First-principles data

r2SCAN run on Pt2CoAl3 (P4/mmm) finished: heat of formation = -0.84 eV atom⁻¹
PBEsol+DMFT run on hexagonal molybdenum phosphide, biaxial ε∥ = +2%, (11-20) plane finished: long-time d-shell moment in the paramagnet (maximum over sites) = 0.056 μB, largest equal-time local magnetic moment of any d shell = 1.724 μB, QP mass enhancement = 1.092
r2SCAN run on Ca3AgZn3 (C2/m) finished: shear modulus = 15.9 GPa, modulus of elasticity in tension = 42.3 GPa, Poisson ratio = 0.33, crystallographic density Dx = 4.13 g/cm3, bulk modulus B = 41.6 GPa, elastic anisotropy (universal index) = 0.88
r2SCAN+rVV10 run on P2Se (P2_1/m), 300 K finished: median speed of heat-carrying phonons along the highest-κ direction = 2.5 km s⁻¹, τ_median of heat carriers along the axis of largest κ = 11 ps
r2SCAN run on BaPr2ZnS5 (I4/mcm), 300 K finished: median free path ℓ of the phonons that carry heat = 18 nm, median velocity of the phonons responsible for heat conduction = 2.4 km s⁻¹, median lifetime of the phonons responsible for heat conduction = 6.6 ps
PBEsol+DMFT at 600 K with a fixed double counting run on Pt2NiIn (P4/mmm) finished: smaller of the magnetic-ion shares of the valence and conduction band edge states in DMFT, taken as 0 when no gap exists or a wide band sets it = 0.00 %
PBEsol run on titanium orthosilicate (TiSiO4) (I-4m2) (remark: doubtful) finished: direction-averaged hole mass mh (harmonic mean) = 1.624 m_0
PBEsol run on titanium arsenide (TiAs) (P-6m2), biaxial ε∥ = -2%, (0001) plane finished: electronic DOS in a window of about ±0.2 eV centered on the Fermi energy = 0.809 states/eV per atom, mean Fermi speed = 2.593 10⁵ m/s, spin polarisation near the Fermi level = -23.95 %, highest spin moment of any atom = 0.488 μB, strain energy = 7.142 meV per atom, average in-plane stress (tensile positive) = -3.296 GPa
r2SCAN+rVV10 run on PbSbF7 (P-1) finished: dE_g/dP = -73.1 meV/GPa, calculated hydrostatic deformation potential of the gap (dE_g/dlnV) = 2.83 eV, calculated change in the smallest direct energy gap per unit volumetric strain = 2.73 eV, bulk modulus B = 38.7 GPa
r2SCAN+U run on chromia (Cr2O3) (R-3c), (01-12)-oriented surface, top layer O, then Cr, from the bulk band edges finished: surface electron affinity χ = 2.79 eV; vs lab value: Cr2O3 (R-3c): surface electron affinity 3.93 eV
r2SCAN+rVV10 run on B1 calcium polonide, 600 K finished: cubic anharmonicity of the forces at classical thermal amplitudes as a percentage of the harmonic term = 28, percentage share of four-phonon interactions in the scattering of heat-conducting phonons = 33, percentage of lattice thermal conductivity from wave-like tunnelling = 2
r2SCAN+U run on Rb2BaPu3O12 (P-1) finished: formation energy relative to the convex hull = 39 meV per atom, crystallographic density Dx = 6.41 g/cm3
r2SCAN+rVV10 with HSE06 band edges run on P63/mmc WSe2(0001) on Pbcn MgTe2O5(110) finished: valence band step from the substrate to the film = 1.23 eV, conduction band step from the substrate to the film = -0.63 eV
r2SCAN+U+rVV10 run on K4TlMn3Br12 (Im-3m) finished: mean atoms-in-molecules (AIM) charge on K = 0.90 e, mean atoms-in-molecules (AIM) charge on Tl = 0.87 e, mean atoms-in-molecules (AIM) charge on Mn = 1.36 e, mean atoms-in-molecules (AIM) charge on Br = -0.71 e
r2SCAN run on YAgTe2O8 (I-4) finished: incompressibility = 100 GPa
r2SCAN+rVV10 run on ordered Mo0.75W0.25Te2 (Imm2), biaxial ε∥ = -0.75%, (010) plane (remark: doubtful) finished: direction-averaged hole mass mh (harmonic mean) = 0.645 m_0
r2SCAN run on Ti5MnIr4 (P4/mmm) finished: electronic density of states at the Fermi level N(EF) = 0.49 per eV per atom
HSE06+SOC run on arsenic triselenide (As2Se3) (P-3m1), conduction-band electrons finished: Seebeck coefficient α for a doping density of 1e+18/cm³ at 300 K = -340 uV/K, Seebeck coefficient α for a doping density of 1e+19/cm³ at 300 K = -190 uV/K, Seebeck coefficient α for a doping density of 1e+20/cm³ at 300 K = -92 uV/K, Seebeck coefficient α for a doping density of 1e+21/cm³ at 300 K = -45 uV/K
HSE06+SOC run on In0.1875Al0.0625Ga0.75N–InGaN (In fraction 0.0625) heterointerface grown on GaN(10−10) (remark: this method failed a lab check: barrier for holes) finished: valence band step from the second layer to the first layer = 0.0586 eV
r2SCAN run on ordered NaIn0.5Al0.5F3 (R3) finished: number of electrons in occupied 5s states per In atom = 1.8, DOS-weighted average of E − E_VBM over occupied In 5s states = -1.14 eV, number of electrons in occupied 5p states per In atom = 0.4, DOS-weighted average of E − E_VBM over occupied In 5p states = -3.96 eV, number of electrons in occupied 3p states per Al atom = 0.5, DOS-weighted average of E − E_VBM over occupied Al 3p states = -5.10 eV
r2SCAN+rVV10 run on InSn3Sb (Cm) finished: cell volume per atom = 34.9 A^3/atom
r2SCAN run on interface between Hf5Ga3 and Si(100) finished: specific interfacial energy = 0.31 J/m2
r2SCAN+SOC run on GeSi2As3 (C2/m) (remark: The undoped crystal's own electrons and holes change the coefficient by 10 μV/K or more up to 10¹⁸ per cm³ at 900 K, and the second set's often at heavier doping and lower temperature too. Those values hang on the gap, and on giving electrons and holes the same relaxation time. r2SCAN usually makes a gap too narrow. HSE06 gives these bands a gap of 1.24 eV) finished: conductivity-to-relaxation-time ratio (undoped, most conductive direction, 600 K) = 0.0017 ×10¹⁸ per Ω m s, conductivity-to-relaxation-time ratio (undoped, most conductive direction, 900 K) = 0.053 ×10¹⁸ per Ω m s, undoped electrical conductivity over relaxation time along the second principal axis at 600 K = 0.0014 ×10¹⁸ per Ω m s, undoped electrical conductivity over relaxation time along the second principal axis at 900 K = 0.047 ×10¹⁸ per Ω m s, undoped electrical conductivity over relaxation time along the third principal axis at 600 K = 0.0010 ×10¹⁸ per Ω m s, undoped electrical conductivity over relaxation time along the third principal axis at 900 K = 0.032 ×10¹⁸ per Ω m s
r2SCAN+rVV10 run on C15H12ClN3O (P-1) finished: number of electrons in occupied 2p states per C atom = 2.8, DOS-weighted average of E − E_VBM over occupied C 2p states = -4.68 eV, number of electrons in occupied 1s states per H atom = 0.7, DOS-weighted average of E − E_VBM over occupied H 1s states = -5.40 eV, number of electrons in occupied 2p states per O atom = 4.6, DOS-weighted average of E − E_VBM over occupied O 2p states = -3.15 eV
r2SCAN with HSE06 band edges run on Ag2Ta4O11 (R-3c), tantalum-on-silver antisite (Ta(Ag)), host decomposition products as atomic reservoirs (remark: further charges may be stable) finished: defect formation energy of the +4 charge state for EF at the valence band edge = -4.62 eV, defect formation energy of the +2 charge state for EF at the valence band edge = 2.76 eV
LDA run on Y2Au (Pnma), (010)-oriented surface, 14.7 Å slab (remark: doubtful: it includes the strain energy of another functional's geometry) finished: surface energy γ = 1.43 J/m2
r2SCAN run on MoNi4Ru (C2/m) finished: number of electrons in occupied 4d states per Mo atom = 5.3, occupied Mo 4d band center relative to the Fermi level = -3.53 eV, number of electrons in occupied 3d states per Ni atom = 8.8, occupied Ni 3d band center relative to the Fermi level = -2.29 eV, number of electrons in occupied 4d states per Ru atom = 7.3, occupied Ru 4d band center relative to the Fermi level = -3.38 eV
r2SCAN run on La2Rh (Cmcm) finished: imaginary part of the dielectric constant due to interband transitions at 3 eV = 13, imaginary part of the dielectric constant due to interband transitions at 5 eV = 7.7
revPBE+D3 run on C15 cerium dialuminide finished: elastic stiffness c33 = 176 GPa, elastic stiffness c44 = 44.3 GPa, elastic stiffness c66 = 44.3 GPa
r2SCAN run on CaAg2Se2 (P-3m1) finished: net spin moment = 0.00 μB per atom
r2SCAN run on NaSr4Sb3O12 (P2_1/c) finished: sodium electric field gradient (Vzz) = 0.143 ×10²¹ V/m², electric field gradient asymmetry η at the sodium nucleus = 0.88, magnitude of CQ(Na) = 0.359 MHz, max. NQR freq. (Na) = 0.201 MHz
r2SCAN shifted to the HSE06 gap+SOC run on ZnBeTe2 (I-42d) finished: calculated excess of the optical onset over the energy gap = 0.67 eV, absorption threshold for vertical transitions at α = 10 μm⁻¹ = 3.56 eV, optical absorption coefficient for vertical transitions at a wavelength of 589 nm = 0.00 per μm, photovoltaic efficiency limit of a 0.5 μm film from direct optical transitions = 2.6 %